| crystal | symmetry | functional | remark | conventional cell volume (Z = 1) [Å³] |
|---|---|---|---|---|
| FePd6Ir | P4/mmm | DFT-PBEsol | doubtful | 113.8 |
| NbC2 | P6/mmm | DFT-PBE | - | 27.40 |